ZrNbMo in P3m1, trigonal was studied in r2SCAN meta-GGA, where its resistivity times mean free path, ρλ (in the basal plane) equals 8.854 10⁻¹⁶ Ω m² and its resistivity times mean free path, ρλ (along c) equals 6.598 10⁻¹⁶ Ω m². BaAgIn2 in R3m was studied in r2SCAN meta-GGA, where its resistivity times mean free path, ρλ (in the basal plane) equals 18.09 10⁻¹⁶ Ω m² and its resistivity times mean free path, ρλ (along c) equals 27.15 10⁻¹⁶ Ω m². Within DFT (PBEsol), GaZn2Ge in R3m, rhombohedral (on the lattice of GaAl2Ge) is found to have a resistivity times mean free path, ρλ (in the basal plane) of 9.190 10⁻¹⁶ Ω m² and a resistivity times mean free path, ρλ (along c) of 5.961 10⁻¹⁶ Ω m². IrCu2Zn in I4/mmm was studied in r2SCAN meta-GGA, where its resistivity times mean free path, ρλ (in the basal plane) equals 10.71 10⁻¹⁶ Ω m² and its resistivity times mean free path, ρλ (along c) equals 9.823 10⁻¹⁶ Ω m².